{"formula": "Hf4TiV", "sg": "Amm2", "xc": "DFT-r2SCAN", "unit cell volume [Å³]": 244.4, "number of atoms in the cell": 12}
{"formula": "AgCu3Al3", "sg": "I4mm, tetragonal", "xc": "DFT-r2SCAN", "unit cell volume (Z = 2) [Å³]": 191.9, "volume per atom [Å³]": 13.71}
{"formula": "HfTe", "sg": "P6_3/mmc, hexagonal", "xc": "DFT-PBEsol", "unit cell volume [Å³]": 90.04, "number of atoms in the cell": 4}
{"formula": "Ga2Al2N3P", "sg": "Cmm2, orthorhombic", "xc": "DFT-r2SCAN", "unit cell volume [Å³]": 207.6, "number of atoms in the cell": 16, "volume per atom [Å³]": 12.97}
{"formula": "Al5N3Sb2", "sg": "I4/mmm", "xc": "DFT-PBEsol", "unit cell volume [Å³]": 300.6, "number of formula units Z": 2, "volume per atom [Å³]": 15.03}
{"formula": "LuTlSe2", "sg": "R-3m, rhombohedral", "xc": "DFT-r2SCAN", "unit cell volume (hexagonal axes) [Å³]": 337.0, "number of formula units Z": 3}
{"formula": "Co2NiPt3", "sg": "P3m1, trigonal", "xc": "MACE-MPA-0 (machine-learned potential)", "unit cell volume (Z = 1) [Å³]": 82.46}
{"formula": "NaVS2", "sg": "C2/m, monoclinic", "xc": "DFT-r2SCAN", "unit cell volume (8 atoms) [Å³]": 144.6}
{"formula": "MnAu4", "sg": "I4/mmm, tetragonal", "xc": "DFT-r2SCAN", "unit cell volume (10 atoms) [Å³]": 171.3}
{"formula": "La2AgPd5S8", "sg": "Pmmm, orthorhombic", "xc": "DFT-PBEsol", "unit cell volume [Å³]": 610.6, "number of atoms in the cell": 32}
{"formula": "BiAlO3", "sg": "C2/m", "xc": "DFT-PBE", "unit cell volume [Å³]": 260.0, "number of atoms in the cell": 20, "volume per atom [Å³]": 13.00}
{"formula": "Mg2Mn5O12", "sg": "P2/m, monoclinic", "xc": "r²SCAN+U", "unit cell volume (19 atoms) [Å³]": 208.8}
{"formula": "Zr4HfTaMo2C8", "sg": "C2/m, monoclinic", "xc": "SevenNet-0 (machine-learned potential)", "unit cell volume [Å³]": 387.4, "number of formula units Z": 2, "volume per atom [Å³]": 12.11}
{"formula": "beta-AlCo", "xc": "DFT-PBE", "unit cell volume [Å³]": 23.17, "number of formula units Z": 1}
{"formula": "V6Al2C", "sg": "Immm, orthorhombic", "xc": "DFT-r2SCAN", "unit cell volume [Å³]": 232.2, "number of atoms in the cell": 18, "volume per atom [Å³]": 12.90}
{"formula": "CoAg", "sg": "P6_3/mmc, hexagonal", "xc": "DFT (LDA)", "unit cell volume (Z = 2) [Å³]": 52.95, "volume per atom [Å³]": 13.24}